DFT results

Task: estimate the r2SCAN+rVV10 result for AlVSeS3 [P21/m].
Answer: unit-cell volume (Z = 4) 458.9 Å³

Task: estimate the LDA result for GaAlAs2 [Cm].
Answer: cell volume 356.2 Å³ and number of formula units Z 4